formula & space group & observed & method & remark & formation energy [eV/atom] \\
\hline
C$_{22}$H$_{14}$O$_{3}$ & Cc, no. 9 & - & r²SCAN+rVV10 & - & 0.0 \\
Ca$_{2}$MoH$_{6}$ & Fm$\bar{3}$m, no. 225 & - & r²SCAN & - & -0.4 \\
Cs4Sn2Cl4IBr3 & Amm2 & - & MACE-MPA-0 (machine-learned potential) & - & -1.6 \\
Cu$_{2}$Pd$_{3}$Te$_{4}$ & Cm, no. 8 & - & r²SCAN+rVV10 & - & -0.2 \\
Tl$_{2}$Tm$_{2}$PaS$_{6}$ & C2/m, no. 12 & - & r²SCAN+rVV10 & - & -1.8 \\
Ti$_{4}$AlGeN$_{2}$ & P$\bar{6}$m2, no. 187 & - & r²SCAN & - & -1.3 \\
La$_{4}$BiAs$_{2}$Te & P$\bar{1}$, no. 2 & - & PET-OMat-S (machine-learned potential) & - & -1.4 \\
Ti4CN2 & I-4m2 & - & HSE06 & - & -1.4 \\
Ta$_{3}$Nb$_{3}$Mo$_{2}$WMn$_{3}$ & Imm2, no. 44 & - & MACE-MPA-0 (machine-learned potential) & - & -0.1 \\
VIn4 & Im-3m & - & mBEEF & - & 0.0 \\
BeGeP$_{2}$ & I$\bar{4}$2d, no. 122 & - & HSE06+D3 & - & -0.3 \\
LaPtZn$_{2}$Ga & Imm2, no. 44 & - & r²SCAN & - & -0.7 \\
Ti$_{2}$NbHfSi$_{4}$ & Pmmm, no. 47 & - & HSE06 & doubtful: it includes the strain energy of another functional's geometry & -0.5 \\
LaCo$_{4}$Zn & Cmmm, no. 65 & - & r²SCAN & - & -0.1 \\
TaZrWMo & F$\bar{4}$3m, no. 216 & - & TM & - & 0.0 \\
Ti$_{2}$FeGe$_{2}$ & P4/mbm, no. 127 & - & r²SCAN & - & -0.5 \\
LuAlBr$_{6}$ & C2, no. 5 & - & GAM & doubtful: it includes the strain energy of another functional's geometry & -1.3 \\
Ga$_{5}$P$_{3}$Se$_{3}$ & Pmm2, no. 25 & - & HSE06 & doubtful: it includes the strain energy of another functional's geometry & -0.6 \\
As$_{2}$S$_{3}$ (arsenious sulfide) & C2/c, no. 15 & As2S3 (α, orpiment, P21/c): formation enthalpy -85.8 kJ/mol (298.15 K) & r²SCAN+rVV10 & - & -0.2 \\
VCrRh2 & P4/mmm & - & r²SCAN & - & -0.3 \\
BaCuSb$_{2}$ & P4/nmm, no. 129 & - & r²SCAN+rVV10 & - & -0.6 \\
BaSrMgGa & F$\bar{4}$3m, no. 216 & - & r²SCAN & - & -0.2 \\
Nb$_{3}$Ru$_{4}$Ti & I4/mmm, no. 139 & - & HSE06 & doubtful: it includes the strain energy of another functional's geometry & -0.5 \\
HgCdS$_{2}$ & R$\bar{3}$m, no. 166 & - & r²SCAN+rVV10 & - & -0.4 \\